DFT results

When MnAu2 in No. 139 is calculated with GGA-PBE, the conventional cell volume is 101.3 Å³, the number of atoms in the cell is 6 and the volume per atom is 16.88 Å³. When ordered In0.8Ga0.2Sb in No. 166 is calculated with GGA-PBEsol, the conventional cell volume (hexagonal axes, 30 atoms) is 798.6 Å³. When Ga4AlIn3Sb8 in No. 160 is calculated with SevenNet-l3i5 (machine-learned potential), the conventional cell volume (hexagonal axes) is 1557 Å³ and the number of formula units Z is 3. When TaNb2Mo3 in No. 65 is calculated with HSE, the conventional cell volume is 197.5 Å³ and the number of atoms in the cell is 12. When scheelite-type SrMoO4 in I41/a is calculated with GGA-PBE, the conventional cell volume (Z = 4) is 364.2 Å³ and the volume per atom is 15.17 Å³. We ran GGA-PBEsol on HfSn2GeO8 in No. 35 and found that its conventional cell volume is 277.4 Å³ and its number of formula units Z is 2. We ran r²SCAN on PdAu2 in No. 12 and found that its conventional cell volume (Z = 4) is 200.3 Å³. We ran GGA-PBEsol on Y8Te3Se in No. 38 and found that its conventional cell volume is 612.6 Å³, its number of formula units Z is 2 and its volume per atom is 25.52 Å³. When NaCdSb3 in No. 36 is calculated with r2SCAN+rVV10, the conventional cell volume (Z = 4) is 615.4 Å³. We ran r²SCAN on Th2AsP2 in No. 129 and found that its conventional cell volume is 243.9 Å³, its number of atoms in the cell is 10 and its volume per atom is 24.39 Å³. We ran r²SCAN on VMo2NiP4 in P-3m1 and found that its conventional cell volume is 110.0 Å³, its number of formula units Z is 1 and its volume per atom is 13.75 Å³. We ran vdW-DF2 on AgInTe2 in No. 122 and found that its conventional cell volume (Z = 4) is 617.3 Å³. We ran r²SCAN on TaCr5 in No. 65 and found that its conventional cell volume is 148.9 Å³ and its number of atoms in the cell is 12. We ran MACE-MPA-0 (machine-learned potential) on ZrP2 in No. 62 and found that its conventional cell volume (12 atoms) is 194.7 Å³ and its volume per atom is 16.23 Å³. We ran PET-MAD-S 1.6 (machine-learned potential) on MgGeSi2N4 in No. 82 and found that its conventional cell volume (Z = 2) is 178.8 Å³. We ran r²SCAN on NaTlSiF6 in No. 149 and found that its conventional cell volume is 147.2 Å³ and its number of formula units Z is 1. When VZrTi2N4 in No. 12 is calculated with GGA-PBEsol, the conventional cell volume (Z = 2) is 156.6 Å³. When SrV3O7 in Pmmn is calculated with r2SCAN+U, the conventional cell volume is 298.5 Å³, the number of atoms in the cell is 22 and the volume per atom is 13.57 Å³. We ran LDA on MgCuS2 in No. 99 and found that its conventional cell volume (12 atoms) is 228.8 Å³. We ran HISS on CuHg2GaSe4 in No. 82 and found that its conventional cell volume is 399.9 Å³, its number of formula units Z is 2 and its volume per atom is 24.99 Å³. We ran HSE on HgInAlTe4 in No. 82 and found that its conventional cell volume is 480.1 Å³, its number of formula units Z is 2 and its volume per atom is 34.29 Å³. When K2ZnSn2Se6 in No. 130 is calculated with vdW-DF2, the conventional cell volume is 1470 Å³ and the number of formula units Z is 4. We ran r2SCAN+rVV10 on NaInGeS4 in No. 63 and found that its conventional cell volume is 666.7 Å³ and its number of formula units Z is 4. When C4H5NO4Se in No. 2 is calculated with HSE06+D3(BJ), the conventional cell volume is 320.6 Å³ and the number of formula units Z is 2.